{"compound": "Sc5PS4", "space_group": "Immm", "method": "r2SCAN, harmonic", "high-to-low edge ratio of the lowest-lying vibrational band gap at the r2SCAN level (1 if no gap opens)": 1.25, "zero-point energy (ZPE) calculated with r2SCAN [meV/atom]": 42.5, "DFT (r2SCAN) vibrational entropy at T = 298 K [J/(mol K)]": 259}
{"compound": "CuCa", "space_group": "P21/m", "method": "DFT (r2SCAN)", "convex hull distance ΔE_hull [meV/atom]": 0.0, "cohesion energy [eV atom⁻¹]": 3.10, "DOS(EF) [per eV per atom]": 0.48, "bare Sommerfeld coefficient [mJ/(mol K²)]": 2.26, "density [g cm⁻³]": 3.65, "lab value": "density = 3.53 g/cm³ (β, X-ray diffraction)"}
{"compound": "CsBr", "space_group": "P63/mmc", "system": "started as P63/mmc", "method": "DFT-PBEsol", "entropy at 298.15 K [J/(mol K)]": 116.20, "lab value": "CsBr (Pm-3m): standard entropy = 112.94 J/(mol K) (single crystal, 298.15 K)"}
{"compound": "VCo2Si2", "space_group": "I4/mmm", "method": "PBEsol+DMFT", "linear specific heat coefficient γ [mJ/(mol K²)]": 13.280}
{"compound": "Am3YN4", "space_group": "Cmmm", "method": "DFT (r2SCAN)", "convex hull distance ΔE_hull [meV/atom]": 15, "cohesion energy [eV atom⁻¹]": 5.22, "DOS(EF) [per eV per atom]": 0.66, "bare Sommerfeld coefficient [mJ/(mol K²)]": 12.40, "density [g cm⁻³]": 11.81, "formation energy with SOC [eV atom⁻¹]": -1.535}
{"compound": "Rh2FeZr5", "space_group": "Pbam", "method": "DFT (r2SCAN)", "convex hull distance ΔE_hull [meV/atom]": 110, "cohesion energy [eV atom⁻¹]": 5.87, "DOS(EF) [per eV per atom]": 0.68, "bare Sommerfeld coefficient [mJ/(mol K²)]": 12.72, "density [g cm⁻³]": 7.74}
{"compound": "LaCoAl6", "space_group": "P4/mmm", "method": "PBEsol+DMFT", "linear specific heat coefficient γ [mJ/(mol K²)]": 8.384}
{"compound": "Pd2Co2Hf3As4", "space_group": "Pm", "method": "DFT (r2SCAN)", "convex hull distance ΔE_hull [meV/atom]": 35, "cohesion energy [eV atom⁻¹]": 5.13, "DOS(EF) [per eV per atom]": 0.43, "bare Sommerfeld coefficient [mJ/(mol K²)]": 11.2, "density [g cm⁻³]": 10.51, "formation energy with SOC [eV atom⁻¹]": -0.744}
{"compound": "Ni5Pd2Pt2", "space_group": "C2/m", "method": "PBEsol+DMFT", "linear specific heat coefficient γ [mJ/(mol K²)]": 97.92}
{"compound": "Ga2Co3Ti", "space_group": "P4/mmm", "method": "DFT (r2SCAN)", "convex hull distance ΔE_hull [meV/atom]": 98, "cohesion energy [eV atom⁻¹]": 4.39, "DOS(EF) [per eV per atom]": 0.29, "bare Sommerfeld coefficient [mJ/(mol K²)]": 4.08, "density [g cm⁻³]": 8.24}
{"compound": "Sn5Y8Ge", "space_group": "I-4", "method": "DFT (r2SCAN)", "convex hull distance ΔE_hull [meV/atom]": 11, "cohesion energy [eV atom⁻¹]": 4.69, "DOS(EF) [per eV per atom]": 0.10, "bare Sommerfeld coefficient [mJ/(mol K²)]": 3.2, "density [g cm⁻³]": 5.82, "formation energy with SOC [eV atom⁻¹]": -0.899}
{"compound": "Pd6MnSb2", "space_group": "C2/m", "method": "DFT (r2SCAN)", "convex hull distance ΔE_hull [meV/atom]": 46, "cohesion energy [eV atom⁻¹]": 4.08, "DOS(EF) [per eV per atom]": 0.40, "bare Sommerfeld coefficient [mJ/(mol K²)]": 8.55, "density [g cm⁻³]": 10.6, "formation energy with SOC [eV atom⁻¹]": -0.416}